Simulation summary

crystal & space group & functional & result \\
\hline
trigonal CsLiSnBr$_6$ & No. 149 & r2SCAN+rVV10 & m$_e$* (DOS) 1.1 m_0; conduction-band effective DOS at 300 K 2.7e+19 cm^-3; energy offset of the second conduction band from the first 3.27 eV; hole effective mass m$_h$* 4.2 m_0; hole DOS mass m$_{dh}$ 16 m_0; effective DOS N$_v$ (T = 300 K) 1.6e+21 cm^-3 \\
C5H11CuNO7S & P21 & r2SCAN+rVV10 & m$_e$* (DOS) 17 m_0; conduction-band effective DOS at 300 K 1.8e+21 cm^-3; energy of the next same-spin conduction band above the lowest conduction band 0.00 eV; hole effective mass m$_h$* 5.7 m_0; hole DOS mass m$_{dh}$ 4.8 m_0; effective DOS N$_v$ (T = 300 K) 2.6e+20 cm^-3 \\
Li2VBr2Cl2 & Cmmm & r2SCAN+U & m$_e$* (DOS) 8.7 m_0; conduction-band effective DOS at 300 K 6.5e+20 cm^-3; energy of the next same-spin conduction band above the lowest conduction band 0.13 eV; hole effective mass m$_h$* 9.7 m_0; hole DOS mass m$_{dh}$ 20 m_0; effective DOS N$_v$ (T = 300 K) 2.2e+21 cm^-3 \\
O3-type NaFeO$_2$ & - & r2SCAN+U & m$_e$* (DOS) 8.2 m_0; conduction-band effective DOS at 300 K 5.9e+20 cm^-3; energy of the next same-spin conduction band above the lowest conduction band 0.80 eV; hole effective mass m$_h$* 3.1 m_0; hole DOS mass m$_{dh}$ 6.6 m_0; effective DOS N$_v$ (T = 300 K) 4.2e+20 cm^-3 \\
orthorhombic C$_9$H$_{11}$ClCu$_2$O$_{10}$ & No. 63 & r2SCAN+rVV10 & m$_e$* (DOS) 12 m_0; conduction-band effective DOS at 300 K 1.1e+21 cm^-3; energy of the next same-spin conduction band above the lowest conduction band 0.00 eV; hole effective mass m$_h$* 15 m_0; m$_h$* (∥ layers) 14 m_0; hole DOS mass m$_{dh}$ 10 m_0 \\
orthorhombic NaBaPaO$_4$ & No. 74 & r2SCAN & m$_e$* (DOS) 3.4 m_0; conduction-band effective DOS at 300 K 1.6e+20 cm^-3; energy offset of the second conduction band from the first 0.21 eV; hole effective mass m$_h$* 11 m_0; hole DOS mass m$_{dh}$ 16 m_0; effective DOS N$_v$ (T = 300 K) 1.6e+21 cm^-3 \\
TlBaSCl & R3m & r2SCAN+rVV10 & m$_e$* (DOS) 0.42 m_0; conduction-band effective DOS at 300 K 6.8e+18 cm^-3; energy offset of the second conduction band from the first 1.70 eV; hole effective mass m$_h$* 1.7 m_0; hole DOS mass m$_{dh}$ 1.8 m_0; effective DOS N$_v$ (T = 300 K) 5.8e+19 cm^-3 \\
monoclinic Al(SO$_4$)F & No. 15 & r2SCAN & m$_e$* (DOS) 0.53 m_0; conduction-band effective DOS at 300 K 9.8e+18 cm^-3; energy offset of the second conduction band from the first 1.68 eV; hole effective mass m$_h$* 3.7 m_0; hole DOS mass m$_{dh}$ 3.9 m_0; effective DOS N$_v$ (T = 300 K) 1.9e+20 cm^-3 \\
monoclinic Na$_2$Cr(CO$_3$)(PO$_4$) & No. 11 & r2SCAN+U & m$_e$* (DOS) 12 m_0; conduction-band effective DOS at 300 K 1.1e+21 cm^-3; energy of the next same-spin conduction band above the lowest conduction band 0.00 eV; hole effective mass m$_h$* 38 m_0; hole DOS mass m$_{dh}$ 21 m_0; effective DOS N$_v$ (T = 300 K) 2.4e+21 cm^-3 \\
monoclinic Tl$_2$SiSe$_2$S & No. 12 & r2SCAN+rVV10 & m$_e$* (DOS) 2.1 m_0; conduction-band effective DOS at 300 K 7.8e+19 cm^-3; energy offset of the second conduction band from the first 0.21 eV; hole effective mass m$_h$* 0.68 m_0; hole DOS mass m$_{dh}$ 2.1 m_0; effective DOS N$_v$ (T = 300 K) 7.5e+19 cm^-3 \\
C28H24N2S2 & P-1 & r2SCAN+rVV10 & m$_e$* (DOS) 6.8 m_0; conduction-band effective DOS at 300 K 4.4e+20 cm^-3; energy offset of the second conduction band from the first 1.01 eV; hole effective mass m$_h$* 4.5 m_0; hole DOS mass m$_{dh}$ 3.4 m_0; effective DOS N$_v$ (T = 300 K) 1.6e+20 cm^-3 \\
PbMgMn2Cl8 & P2/m & r2SCAN+U+rVV10 & m$_e$* (DOS) 3.8 m_0; conduction-band effective DOS at 300 K 1.9e+20 cm^-3; energy of the next same-spin conduction band above the lowest conduction band 0.09 eV; hole effective mass m$_h$* 1.1 m_0; hole DOS mass m$_{dh}$ 2.5 m_0; effective DOS N$_v$ (T = 300 K) 1e+20 cm^-3 \\
rhombohedral Sr$_3$TeO$_6$ & No. 148 & r2SCAN & m$_e$* (DOS) 0.53 m_0; conduction-band effective DOS at 300 K 9.6e+18 cm^-3; energy offset of the second conduction band from the first 0.96 eV; hole effective mass m$_h$* 4.5 m_0; hole DOS mass m$_{dh}$ 10 m_0; effective DOS N$_v$ (T = 300 K) 8.1e+20 cm^-3 \\
tetragonal ZnNi$_2$O$_4$ & No. 88 & r2SCAN+U & m$_e$* (DOS) 1.8 m_0; conduction-band effective DOS at 300 K 6e+19 cm^-3; energy of the next same-spin conduction band above the lowest conduction band 0.01 eV; energy of the opposite-spin conduction band minimum above the CBM 1.53 eV; hole effective mass m$_h$* 1.7 m_0; hole DOS mass m$_{dh}$ 1.8 m_0 \\
monoclinic Rb$_2$Ag$_2$CaBr$_6$ & No. 12 & r2SCAN+rVV10 & m$_e$* (DOS) 0.40 m_0; conduction-band effective DOS at 300 K 6.3e+18 cm^-3; energy offset of the second conduction band from the first 1.49 eV; hole effective mass m$_h$* 1.3 m_0; hole DOS mass m$_{dh}$ 1.8 m_0; effective DOS N$_v$ (T = 300 K) 6e+19 cm^-3 \\
monoclinic LiCa$_2$AcSe$_4$ & No. 10 & r2SCAN+rVV10 & m$_e$* (DOS) 0.66 m_0; conduction-band effective DOS at 300 K 1.4e+19 cm^-3; energy offset of the second conduction band from the first 1.82 eV; hole effective mass m$_h$* 1.1 m_0; hole DOS mass m$_{dh}$ 1.3 m_0; effective DOS N$_v$ (T = 300 K) 3.9e+19 cm^-3 \\
hexagonal AcAgO$_2$ & No. 194 & r2SCAN & m$_e$* (DOS) 0.64 m_0; conduction-band effective DOS at 300 K 1.3e+19 cm^-3; energy offset of the second conduction band from the first 0.76 eV; hole effective mass m$_h$* 1.9 m_0; hole DOS mass m$_{dh}$ 4.2 m_0; effective DOS N$_v$ (T = 300 K) 2.2e+20 cm^-3 \\
tetragonal CaMn$_2$F$_6$ & No. 136 & r2SCAN+U & m$_e$* (DOS) 0.56 m_0; conduction-band effective DOS at 300 K 1.1e+19 cm^-3; energy of the next same-spin conduction band above the lowest conduction band 1.32 eV; hole effective mass m$_h$* 5.6 m_0; hole DOS mass m$_{dh}$ 19 m_0; effective DOS N$_v$ (T = 300 K) 2e+21 cm^-3 \\
orthorhombic RbCuMgF$_6$ & No. 74 & r2SCAN & m$_e$* (DOS) 11 m_0; conduction-band effective DOS at 300 K 9.3e+20 cm^-3; energy of the next same-spin conduction band above the lowest conduction band 0.36 eV; hole effective mass m$_h$* 14 m_0; hole DOS mass m$_{dh}$ 19 m_0; effective DOS N$_v$ (T = 300 K) 2e+21 cm^-3 \\
hexagonal K$_5$LiBi$_2$ & No. 194 & r2SCAN+rVV10 & m$_e$* (DOS) 0.14 m_0; conduction-band effective DOS at 300 K 1.3e+18 cm^-3; energy offset of the second conduction band from the first 0.82 eV; hole effective mass m$_h$* 3.3 m_0; hole DOS mass m$_{dh}$ 9.7 m_0; effective DOS N$_v$ (T = 300 K) 7.6e+20 cm^-3 \\
hexagonal Cs$_3$Sb & No. 194 & r2SCAN+rVV10 & m$_e$* (DOS) 0.22 m_0; conduction-band effective DOS at 300 K 2.6e+18 cm^-3; energy offset of the second conduction band from the first 1.43 eV; hole effective mass m$_h$* 2.0 m_0; hole DOS mass m$_{dh}$ 3.9 m_0; effective DOS N$_v$ (T = 300 K) 1.9e+20 cm^-3 \\
triclinic Cu$_2$MnO$_5$ & No. 2 & r2SCAN+U & m$_e$* (DOS) 6.5 m_0; conduction-band effective DOS at 300 K 4.2e+20 cm^-3; energy of the next same-spin conduction band above the lowest conduction band 0.03 eV; hole effective mass m$_h$* 5.7 m_0; hole DOS mass m$_{dh}$ 4.5 m_0; effective DOS N$_v$ (T = 300 K) 2.4e+20 cm^-3 \\
Li3Ir2H9 & P63/mmc & r2SCAN & m$_e$* (DOS) 2.6 m_0; conduction-band effective DOS at 300 K 1.1e+20 cm^-3; energy offset of the second conduction band from the first 0.35 eV; hole effective mass m$_h$* 3.8 m_0; hole DOS mass m$_{dh}$ 8.1 m_0; effective DOS N$_v$ (T = 300 K) 5.8e+20 cm^-3 \\
monoclinic BaTeO$_4$ & No. 14 & r2SCAN & m$_e$* (DOS) 0.59 m_0; conduction-band effective DOS at 300 K 1.1e+19 cm^-3; energy offset of the second conduction band from the first 0.43 eV; hole effective mass m$_h$* 2.9 m_0; hole DOS mass m$_{dh}$ 2.7 m_0; effective DOS N$_v$ (T = 300 K) 1.1e+20 cm^-3 \\